Computed values

DFT (PBEsol) gives AgLaPt2Al2 (space group P-3m1) a volume of the conventional unit cell of 113.1 Å³ and a number of atoms in the cell of 6.

r2SCAN meta-GGA predicts that NbFe (space group Pm-3m) has a unit-cell volume of 29.25 Å³ and a number of formula units Z of 1.

r²SCAN+rVV10 gives alpha-WO3 (space group P4/ncc) a unit cell volume (16 atoms) of 212.8 Å³.

HSE06 hybrid DFT gives Sr2MgGa3 (space group Cm) a unit-cell volume of 307.1 Å³ and a number of formula units Z of 2.

rev-vdW-DF2 gives HfTaTe2Se2 (space group P2/m) a conventional cell volume of 154.0 Å³ and a number of atoms in the cell of 6.

r2SCAN meta-GGA gives Rb3KV4F24 (space group R-3) a cell volume V (hexagonal axes) of 1425 Å³ and a number of atoms in the cell of 96.

SevenNet-l3i5+D3(BJ) (machine-learned potential) predicts that SnSiO4 (space group P2) has a volume of the conventional unit cell of 265.5 Å³ and a number of atoms in the cell of 18.

r2SCAN meta-GGA predicts that t-ZrO2 has a volume of the unit cell of 67.80 Å³ and a number of atoms in the cell of 6.

r2SCAN meta-GGA gives MgZnO2 (space group Pna2_1) a conventional cell volume (16 atoms) of 189.1 Å³.

MACE-MPA-0 (machine-learned potential) predicts that ScZrP2 (space group R-3m) has a unit cell volume (hexagonal axes, 12 atoms) of 219.9 Å³ and a volume per atom of 18.32 Å³.

r2SCAN meta-GGA predicts that Sc3Se4 (space group I4/mmm) has a volume of the unit cell of 315.6 Å³ and a number of formula units Z of 2.

r2SCAN meta-GGA gives LaScZnAl (space group F-43m) a volume of the unit cell (16 atoms) of 371.0 Å³.

MACE-MPA-0 (machine-learned potential) predicts that half-Heusler LiZnAs (space group F-43m) has a unit cell volume (12 atoms) of 214.6 Å³.

DFT (PBE) gives alpha-NaFeO2-type LiInSe2 (space group R-3m) a cell volume (hexagonal axes) of 265.6 Å³, a number of formula units Z of 3 and a volume per atom of 22.13 Å³.

r2SCAN meta-GGA gives MgZn2-type KPb2 a unit cell volume (Z = 4) of 423.0 Å³ and a volume per atom of 35.25 Å³.

r²SCAN+rVV10 gives NaOH·2H2O (space group Amm2) a unit cell volume of 139.9 Å³ and a number of formula units Z of 2.

optB88-vdW predicts that SrYAl4 (space group I-4m2) has a conventional cell volume of 298.4 Å³, a number of formula units Z of 2 and a volume per atom of 24.86 Å³.

EAM (force field) gives TiCoAgCu (space group F-43m) a volume of the unit cell (16 atoms) of 237.5 Å³.

r2SCAN meta-GGA predicts that Ga3AlP2Bi2 (space group Amm2) has a unit cell volume of 410.3 Å³ and a number of atoms in the cell of 16.

EAM (force field) predicts that W2CoPt (space group I4/mmm) has a volume of the unit cell (8 atoms) of 122.0 Å³.

r2SCAN meta-GGA gives Hf2TiTaAl3 (space group P6mm) a volume of the unit cell (7 atoms) of 123.3 Å³ and a volume per atom of 17.62 Å³.

r2SCAN meta-GGA gives Cd6S5Te (space group C2) a unit cell volume (Z = 2) of 643.7 Å³.

r2SCAN meta-GGA predicts that Sc2ZnS (space group Cmcm) has a volume of the unit cell (Z = 4) of 295.7 Å³.

DFT (PBEsol) predicts that Cs2Pb2Cl3Br3 (space group P-4m2) has a volume of the unit cell of 380.5 Å³ and a number of atoms in the cell of 10.